DFT results

Lu<sub>3</sub>LaSe<sub>4</sub>F<sub>4</sub> (No. 44); DFT-PBEsol; unit cell volume (Z = 2): 521.3 Å³; volume per atom: 21.72 Å³
RhBaP (No. 198); r²SCAN+rVV10; unit cell volume (Z = 4): 271.1 Å³
HfCo<sub>2</sub>Si<sub>2</sub> (No. 139); DFT-PBEsol; unit cell volume (Z = 2): 129.6 Å³
HfZr2MoO8 (Pmm2); PET-OMat-S (machine-learned potential); cell volume V (Z = 1): 133.4 Å³; volume per atom: 11.12 Å³
SnRb<sub>2</sub>I<sub>6</sub> (No. 225); r²SCAN+rVV10; volume of the conventional unit cell (36 atoms): 1523 Å³; volume per atom: 42.30 Å³
antifluorite Li<sub>2</sub>O; MS2; unit cell volume: 94.44 Å³; number of atoms in the cell: 12
HfBaGe (No. 129); MACE-MPA-0 (machine-learned potential); cell volume: 209.3 Å³; number of formula units Z: 2
Co<sub>3</sub>CuO<sub>6</sub> (No. 12); DFT (r2SCAN); cell volume V: 199.4 Å³; number of atoms in the cell: 20